The (170) surface of Ta5W2Mo2B2 (Cmmm) was studied in r²SCAN, where its surface energy equals 3.4 J/m^2. Within r²SCAN, the tetragonal actinium copper silicide AcCu2Si2(112) surface (I4/mmm, no. 139) is found to have a surface energy of 1.2 J/m^2. the rhombohedral Rh-Ni compound Rh2Ni3(10-11) surface (R-3m, no. 166) (6.7 Å thick film) was studied in GGA-PBEsol, where its surface energy equals 2.6 J/m^2. the trigonal lithium zinc indium fluoride LiZnInF6(11-21) surface (P321, no. 150) was studied in r²SCAN, where its surface energy equals 0.7 J/m^2. Within r²SCAN, the tetragonal neodymium tin sulfide Nd2SnS4(211) surface (I-42d, no. 122) is found to have a surface energy of 0.6 J/m^2. Within r²SCAN, the cubic scandium magnesium ruthenium arsenide Sc4MgRu6As6(211) surface (Im-3m, no. 229) is found to have a surface energy of 1.4 J/m^2. the monoclinic barium rhodium silicide BaRh2Si9(021) surface (C2/c, no. 15) was studied in r²SCAN, where its surface energy equals 1.2 J/m^2. the tetragonal Fe-Pt-Pd compound FePt4Pd(110) surface (P4/mmm, no. 123) (7.7 Å thick film) was studied in GGA-PBEsol, where its surface energy equals 2.3 J/m^2. the hexagonal Tm-Au-In compound TmAuIn(10-10) surface (P-62m, no. 189) (top layer half a plane of TmAuIn, then In) was studied in r²SCAN, where its surface energy equals 1.4 J/m^2. The (102) surface of Ti2Co3Pt3 (Pmmm) was studied in r²SCAN, where its surface energy equals 2.5 J/m^2. the tetragonal YCo2B2C(001) surface (I4/mmm, no. 139) (spin polarisation off) was studied in GGA-PBEsol, where its surface energy equals 2.2 J/m^2. The (015) surface of Nb3W (Immm) was studied in r²SCAN, where its surface energy equals 2.7 J/m^2. Within r²SCAN, the cubic strontium lanthanum oxide SrLa2O4(100) surface (Fd-3m, no. 227) is found to have a surface energy of 0.8 J/m^2. Within r²SCAN, the (110) surface of HgF2 (Fm-3m) (ending in half a plane of HgF2 over HgF2) is found to have a surface energy of 0.4 J/m^2. the trigonal bismuth iron iridium oxide BiFeIrO6(10-12) surface (P-31c, no. 163) (top layer O, then O, O and O) was studied in r²SCAN, where its surface energy equals 0.7 J/m^2. Within r²SCAN, the cubic Ti-Ta-Re compound TiTaRe2(331) surface (Fm-3m, no. 225) is found to have a surface energy of 3.5 J/m^2. the rhombohedral zinc cobalt iridium sulfide Zn2Co3IrS8(01-15) surface (R-3m, no. 166) (spin polarisation off) was studied in r²SCAN, where its surface energy equals 1.1 J/m^2. Within r2SCAN+rVV10, the orthorhombic lithium calcium antimonide LiCaSb(001) surface (Pnma, no. 62) is found to have a surface energy of 0.8 J/m^2. Within r2SCAN+rVV10, the tetragonal strontium bismuth oxide Sr5Bi2O2(001) surface (P4/mmm, no. 123) (top layer half a plane of Bi, then 2 Sr) is found to have a surface energy of 1.2 J/m^2. Within r²SCAN, the tetragonal hafnium zirconium vanadium nitride HfZr3VN5(110) surface (I4mm, no. 107) (6.7 Å thick film) (remark: not the ground state) is found to have a surface energy of 1.6 J/m^2. the hexagonal ordered Hf0.5Zr0.5(0001) surface (P-6m2, no. 187) was studied in r²SCAN, where its surface energy equals 1.9 J/m^2. the trigonal cesium rubidium potassium phosphide Cs2RbK6P3(10-13) surface (P-3m1, no. 164) was studied in r²SCAN, where its surface energy equals 0.2 J/m^2. Within r2SCAN+rVV10, the rhombohedral GeI2(10-17) surface (R-3m, no. 166) is found to have a surface energy of 0.2 J/m^2. The (001) surface of Lu2WO6 (P2/c) (ending in half a plane of Lu over 2 O) was studied in r²SCAN, where its surface energy equals 1.3 J/m^2. Within r2SCAN+rVV10, the (170) surface of ZrS3 (Cmcm) (ending in S over S, Zr, S, S, S, S, Zr, S and Zr) is found to have a surface energy of 0.3 J/m^2. The (110) surface of Y5BSe4 (I4/m) was studied in r²SCAN, where its surface energy equals 0.8 J/m^2. Within HSE12s, the hexagonal niobium palladium silicide NbPdSi(10-10) surface (P-62m, no. 189) (9.2 Å thick film) (remark: doubtful: it includes the strain energy of another functional's geometry) is found to have a surface energy of 2.1 J/m^2. Within r²SCAN, the tetragonal BeHgGe2As4(121) surface (I-4, no. 82) is found to have a surface energy of 0.6 J/m^2. the monoclinic ordered Hg0.5Zn0.5S(010) surface (Cm, no. 8) (3.9 Å thick film) was studied in GAM (remark: doubtful: it includes the strain energy of another functional's geometry), where its surface energy equals 0.2 J/m^2. Within r²SCAN, the cubic Li-Pd-Pb compound LiPd6Pb(110) surface (Fm-3m, no. 225) is found to have a surface energy of 1.4 J/m^2. Within PET-OMat-S (machine-learned potential), the monoclinic nickel silicide Ni3Si4(001) surface (C2/m, no. 12) (4.5 Å thick film) is found to have a surface energy of 1.5 J/m^2. Within r²SCAN, the orthorhombic Eu-Pd-Ga compound EuPdGa3(001) surface (Cmcm, no. 63) (top layer half a plane of EuPdGa, then 2 Ga) is found to have a surface energy of 1.2 J/m^2.